Computed values

Mg2GeS4 (Pnma), F on S's site, site 8d at 0.17 0.52 0.25, in the growth that favours it most by r²SCAN with HSE06 band edges (remark: further charges may be stable) -> formation energy with Fermi level in mid gap 1.70 eV
RbTlSnCl₄ (I4mm) by r²SCAN+rVV10 shifted to the HSE06 gap -> refractive index at 589 nm (across c) 2.54, refractive index at 589 nm (along c) 2.07
Mn₂FeTaO₆ (R3) by r²SCAN+U -> density 6.49 g/cm³, energy above competing phases 7 meV/atom
Sr8AuP5 (I-4), O substituting for P (site 2 of 2), 1 in 10 by DFT (PBEsol) -> substitution energy -1.59 eV
AlB2-type magnesium diboride by hybrid DFT (HSE06) (remark: without LO-TO splitting) -> top optical phonon 734 cm⁻¹
La₂Ag₃ZnIn₄ (P4̄m2) by DFT (r2SCAN) -> states at the Fermi level 0.50 per eV per atom
Ba2Cu2ThS5 (C2/m), holes by HSE06 + spin-orbit coupling -> Seebeck coefficient at 600 K (doping 1e+18 per cm³) 701 μV/K, Seebeck coefficient at 600 K (doping 1e+19 per cm³) 503 μV/K, Seebeck coefficient at 600 K (doping 1e+20 per cm³) 308 μV/K, Seebeck coefficient at 600 K (doping 1e+21 per cm³) 127 μV/K
TaWMo (Fmm2) by DFT (r2SCAN) -> reflectance (450 nm) 56 %, reflectance (550 nm) 55 %, reflectance (633 nm) 60 %, reflectance (650 nm) 60 %